Calculated properties

orthorhombic NiGe [Pnma], (100) surface, 8.1 Å film by MACE-MPA-0 (machine-learned potential) → surface energy 1.6 J/m2
trigonal MgICl [P-3m1], (10-13) slab by r²SCAN+rVV10 → surface energy 0.2 J/m2
rhombohedral LuLaCO [R3m], (11-20) slab, 5.3-Å-thick slab by revPBE+D3(BJ) (remark: doubtful: it includes the strain energy of another functional's geometry) → surface energy 2.1 J/m2
CsCu2Si [P63/mmc], (0001) surface by r²SCAN+rVV10 → surface energy 0.4 J/m2
hexagonal intermetallic Pt5Ga [P63/mcm], (11-20) slab by r2SCAN → surface energy 1.4 J/m2
HfTiN [Cmmm], (010) surface, 11.3 Å film by PET-OMAD-S (machine-learned potential) → surface energy 2.4 J/m2
trigonal TlYTe2 (thallium yttrium telluride) [P-3m1], (0001) slab, alternative termination by r²SCAN+rVV10 (remark: may be polar) → surface energy 0.6 J/m2
hexagonal CsC2 (cesium carbide) [P63/mmc], (0001) slab by r²SCAN+rVV10 → surface energy 0.1 J/m2
trigonal ordered Sc0.5In0.5N [P3m1], (11-20) slab, 5.3-Å-thick slab by MACE-MPA-0+D3(BJ) (machine-learned potential) → surface energy 1.7 J/m2
tetragonal intermetallic LiSn3 [I4/mmm], (105) slab by r²SCAN+rVV10 → surface energy 0.5 J/m2
CaC2-type yttrium dicarbide, (100) slab, 7.2-Å-thick slab by r2SCAN → surface energy 1.4 J/m2
tetragonal Pd5GaP (palladium gallium phosphide) [P4/mmm], (113) slab by r2SCAN → surface energy 1.5 J/m2
tetragonal Co2HfSi2 (cobalt hafnium silicide) [I4/mmm], (100) slab, 5.5-Å-thick slab by PBEsol → surface energy 2.9 J/m2
hcp gold [P63/mmc], (0001) slab, 12.0-Å-thick slab by rSCAN (remark: doubtful: it includes the strain energy of another functional's geometry) → surface energy 0.8 J/m2 [lab value: Au (fcc, Fm-3m): mean surface energy 1.4 J/m²]
orthorhombic intermetallic TiCoNi2Al2 [Amm2], (010) slab, 8.1-Å-thick slab by r²SCAN+rVV10 (remark: doubtful: it includes the strain energy of another functional's geometry) → surface energy 2.2 J/m2
ThSe2 [Fm-3m], (331) surface by r²SCAN+rVV10 → surface energy 0.7 J/m2